Computed values

When a missing Ti atom in macedonite (PbTiO3) is calculated with HSE06, the transition level ε(4+/3+) measured from the VBM is 0.03 eV, the transition level ε(4+/3+) measured down from the CBM is 3.09 eV, the transition level ε(3+/+) measured from the VBM is 0.05 eV, the transition level ε(3+/+) measured down from the CBM is 3.07 eV, the transition level ε(+/0) measured from the VBM is 0.23 eV and the transition level ε(+/0) measured down from the CBM is 2.90 eV.
We ran r²SCAN on a (201)-oriented surface of pyrite-type SiN2 (N termination above N and 2 Si) and found that its displacement of surface nitrogen atoms away from the middle of the slab is -0.01 Å.